When U$_5$CAs$_2$S$_2$ in C2/m is calculated with DFT (r2SCAN), the net magnetization is 0.00 Bohr magnetons per atom.
When CsLuSn$_2$O$_6$ in Cmcm is calculated with DFT (r2SCAN), the net magnetization is 0.00 Bohr magnetons per atom.
We ran rev-vdW-DF2 on LuPt$_2$Te$_6$ in P$\bar{3}$m1 and found that its net magnetization is 0.00 Bohr magnetons per atom.
When TlMgPS$_4$ in C2/m is calculated with r2SCAN+rVV10, the net magnetization is 0.00 Bohr magnetons per atom.
We ran DFT (PBE) on aluminum antimonate in P2$_1$2$_1$2 and found that its net magnetization is 0.00 Bohr magnetons per atom.
We ran DFT (r2SCAN) on LiPd$_2$B in Amm2 and found that its net magnetization is 0.00 Bohr magnetons per atom.
When Cs$_2$LiSbS$_4$ in C2 is calculated with DFT (r2SCAN), the net magnetization is 0.00 Bohr magnetons per atom.
We ran r2SCAN+rVV10 on NaTl$_3$Cl$_4$ in Pm$\bar{3}$m and found that its net magnetization is 0.00 Bohr magnetons per atom.
When Th$_8$Mo$_4$O$_{15}$(O$_2$)(PO$_4$)$_8$ in P1 is calculated with r2SCAN+U, the net magnetization is 0.00 Bohr magnetons per atom.
We ran DFT (PBE) on Sr$_2$Be$_2$SbAs$_3$ in Imm2 and found that its net magnetization is 0.00 Bohr magnetons per atom.
When calcium chloride in P$\bar{6}$2m is calculated with r2SCAN+rVV10, the net magnetization is 0.00 Bohr magnetons per atom.
When Sr$_2$HfSnO$_6$ in P2$_1$/c is calculated with DFT (r2SCAN), the net magnetization is 0.00 Bohr magnetons per atom.
When LiFe6Ge6 in P6/mmm is calculated with DFT (PBE), the net magnetization is 0.00 Bohr magnetons per atom.
When CrVO$_5$ in Pmn2$_1$ is calculated with r2SCAN+rVV10, the net magnetization is 0.00 Bohr magnetons per atom.
We ran r2SCAN+U+rVV10 on TlFeBr$_3$ in Pnma and found that its net magnetization is 0.00 Bohr magnetons per atom.
We ran DFT (r2SCAN) on Ca2Pd3Ge in R-3m and found that its net magnetization is 0.00 Bohr magnetons per atom.
We ran HSEsol on AgMg$_2$InTe$_4$ in I$\bar{4}$ and found that its net magnetization is 0.00 Bohr magnetons per atom.
When BaGa$_3$Te$_4$ in R$\bar{3}$m is calculated with r2SCAN+rVV10, the net magnetization is 0.00 Bohr magnetons per atom.
We ran DFT (r2SCAN) on TiCoBe$_4$ in Cmmm and found that its net magnetization is 0.00 Bohr magnetons per atom.
We ran DFT (r2SCAN) on K$_3$GeO$_3$(NH$_2$) in P$\bar{1}$ and found that its net magnetization is 0.00 Bohr magnetons per atom.
When SrCaIBr$_3$ in Pc is calculated with r2SCAN+rVV10, the net magnetization is 0.00 Bohr magnetons per atom.
When chalcopyrite copper gallium disulfide in I$\bar{4}$2d is calculated with r2SCAN+rVV10, the net magnetization is 0.00 Bohr magnetons per atom.
When rock-salt ScSe in Fm-3m is calculated with r2SCAN+rVV10, the net magnetization is 0.00 Bohr magnetons per atom.
We ran DFT (r2SCAN) on CaAg6P in Cmcm and found that its net magnetization is 0.00 Bohr magnetons per atom.